## ScSe (F-43m)
r²SCAN results
volume of the conventional unit cell (8 atoms): 218.1 Å³

## orthorhombic AuCdCsS$_2$ (Cmme, orthorhombic)
PBE+D3 results
volume of the conventional unit cell: 556.8 Å³
number of atoms in the cell: 20

## B11 AgTi (P4/nmm, tetragonal)
EAM (force field) results
volume of the conventional unit cell: 70.80 Å³
number of atoms in the cell: 4

## tetragonal Gd$_2$SbO$_2$ (I4/mmm, tetragonal)
LAK results
volume of the conventional unit cell: 209.8 Å³
number of atoms in the cell: 10